Rh2BiTe3 [Pc, no. 7]
functional: GGA-PBEsol
unit-cell volume: 270.5 Å³
number of atoms in the cell: 12

LuCaC4 [C2/m, no. 12]
functional: r2SCAN meta-GGA
unit-cell volume: 337.2 Å³
number of formula units Z: 4